DFT results

Compound, Space group, Method, Result
Sr₄Sb₂S, I4/mmm, PBEsol, cell volume (14 atoms) 501.3 Å³
molybdenum iron boride Mo₂FeB, Cmcm, r²SCAN, cell volume (Z = 4) 198.6 Å³
Ge4SSe3, P4/mmm, PBEsol, unit cell volume 167.3 Å³; number of formula units Z 1
Sr₂Zn₂GeSn, P6̄m2, HSE12s, volume of the unit cell 161.2 Å³; number of formula units Z 1
Rb3ClBr2, P-3m1, r²SCAN, unit cell volume 238.0 Å³; number of formula units Z 1
MgBi2, Cmcm, PBEsol, cell volume (Z = 4) 328.4 Å³
Pb₆SiGeO₂, P4/mmm, r²SCAN, unit cell volume 246.0 Å³; number of atoms in the cell 10; volume per atom 24.60 Å³
Ce2CuS4, P21/m, r²SCAN, conventional cell volume (Z = 2) 298.6 Å³
B2 RhAl, -, r²SCAN+D3, conventional cell volume 26.02 Å³; number of formula units Z 1
chalcopyrite CdGeP₂, -, HSE06, unit cell volume 359.7 Å³; number of atoms in the cell 16
Mg-Co-Ni-In compound MgCoNiIn, F4̄3m, PET-OMat-S (machine-learned potential), cell volume V (16 atoms) 232.6 Å³; volume per atom 14.54 Å³
CO2, P42/mnm, PBEsol+D3(BJ), volume of the unit cell (Z = 2) 79.75 Å³
Ca-La-In compound CaLa₂In, P4/mmm, PBEsol, cell volume V (Z = 1) 129.9 Å³
cobalt platinum telluride CoPt₂Te₄, Fd3̄m, r²SCAN+rVV10, volume of the conventional unit cell 1314 Å³; number of atoms in the cell 56
rock-salt MgSe, -, PBE, volume of the unit cell 166.8 Å³; number of atoms in the cell 8
α-Mg, -, PET-OMat-S (machine-learned potential), unit cell volume 45.35 Å³; number of atoms in the cell 2